DFT results

Ti3Ru5Al4 [Pmm2]
functional: PBEsol
mass per unit volume: 7.510 g/cm^3
average nearest-neighbor distance: 2.563 Å
a: 3.101 Å
cell length b: 4.207 Å
cell parameter along the c axis: 12.83 Å
mean first-shell distance ⟨R⟩ for the Ru site: 2.757 Å